Simulation summary

1. Mg4SnGeSi2N8 (space group #1): GGA-PBEsol conventional cell volume (16 atoms) 187.3 Å³
2. Ni2CoCuSn4 (space group P-3m1): r²SCAN unit cell volume 138.3 Å³, number of atoms in the cell 8
3. Ta2VSi6 (space group C222): GGA-PBEsol cell volume (Z = 2) 247.8 Å³, volume per atom 13.77 Å³
4. Cs2NaRhCl6 (space group #225): vdW-DF-C09 unit cell volume (40 atoms) 1042 Å³
5. Ce4Pt3AuIn2 (space group #38): MS1 volume of the conventional unit cell 454.5 Å³, number of atoms in the cell 20
6. Sn2As2Te5 (space group Cm): r²SCAN unit cell volume (Z = 2) 571.2 Å³
7. YNi3Ag2 (space group P6/mmm): r2SCAN+rVV10 unit-cell volume 93.70 Å³, number of atoms in the cell 6
8. TlNi3O6 (space group #12): r²SCAN volume of the unit cell (Z = 2) 233.8 Å³
9. PbTiO3 (space group #160): MACE-MPA-0 (machine-learned potential) cell volume (hexagonal axes) 195.3 Å³, number of atoms in the cell 15
10. CsTl3Sn2Cl12 (space group #115): r²SCAN unit cell volume (18 atoms) 520.5 Å³, volume per atom 28.91 Å³
11. B27 TiSi: GGA-PBEsol unit cell volume (8 atoms) 116.0 Å³
12. Ba2SeTe (space group #129): PBEsol+D3(BJ) unit cell volume (8 atoms) 338.2 Å³
13. MgHfNi2 (space group Fm-3m): AM05 unit cell volume 230.9 Å³, number of atoms in the cell 16, volume per atom 14.43 Å³
14. TiAg4Al (space group #65): r²SCAN volume of the conventional unit cell (12 atoms) 198.3 Å³
15. HfAuGa (space group #216): GGA-PBEsol cell volume (Z = 4) 237.6 Å³
16. Rb2AgInCl6 double perovskite (space group #225): PET-OMAD-S (machine-learned potential) unit cell volume 1095 Å³, number of formula units Z 4
17. DyPdCu4 (space group #216): r²SCAN volume of the unit cell (24 atoms) 342.2 Å³
18. Sc4RuRh (space group P4/mmm): r²SCAN cell volume (Z = 1) 119.5 Å³
19. Nb (space group Im-3m): SevenNet-l3i5 (machine-learned potential) cell volume V (2 atoms) 36.62 Å³
20. Nb2GaC (space group #160): HSE unit-cell volume (hexagonal axes, 12 atoms) 171.0 Å³, volume per atom 14.25 Å³
21. A15 Ta3Sb: r²SCAN volume of the conventional unit cell 146.3 Å³, number of atoms in the cell 8
22. PdAgCu2 (space group P4/mmm): GGA-PBE cell volume V (Z = 1) 56.96 Å³
23. Ag2HfIrO5 (space group #132): r²SCAN cell volume V 273.8 Å³, number of formula units Z 2, volume per atom 15.21 Å³
24. Pb2ZrTiO6 (space group #123): GGA-PBEsol volume of the unit cell 131.4 Å³, number of atoms in the cell 10
25. Ca3HfZr2N6 (space group C2/m): r²SCAN volume of the conventional unit cell 316.4 Å³, number of atoms in the cell 24
26. La4N3 (space group #221): r²SCAN volume of the unit cell 146.7 Å³, number of atoms in the cell 7, volume per atom 20.95 Å³
27. Ca3GeO (space group #74): PBE+D3(BJ) conventional cell volume 419.3 Å³, number of formula units Z 4
28. Fr2NiVS4 (space group #70): r2SCAN+rVV10 unit cell volume (64 atoms) 1876 Å³, volume per atom 29.31 Å³
29. AgLaSe2 (space group R-3m): r²SCAN unit-cell volume (hexagonal axes, 12 atoms) 313.1 Å³
30. SrAg2Se2 (space group #139): BLYP volume of the conventional unit cell (10 atoms) 259.1 Å³
31. Cu2Al (space group #63): r²SCAN cell volume (Z = 4) 147.4 Å³
32. RuCoCu2Al6 (space group #156): GGA-PBEsol volume of the conventional unit cell (Z = 1) 144.3 Å³